First-principles data

With r2SCAN+rVV10, we obtain for TiPt3Sb5 in P1 a unit cell volume of 1596 Å³ and a number of formula units Z of 8.